Computed values

According to PBEsol+DMFT, MgZrCo4 (space group F-43m, cubic) has a maximum long-time d-shell magnetic moment in the paramagnetic phase of 0.401 μ_B and a max. instantaneous d moment of 1.486 μ_B.